Formula & Symmetry & Method & Smallest palladium–palladium separation d$_{min}$ [Å] & Minimum Pd–Sb interatomic distance [Å] & Minimum Y–Pd interatomic distance [Å] \\
\hline
Pd$_{15}$SbY$_4$ & P4/mmm, no. 123 & r²SCAN & 2.80 & 2.80 & 2.87 \\